VRuYO6 (P-1, no. 2) by DFT-r2SCAN -> total density of states (TDOS) at E_F 0.162 per eV per atom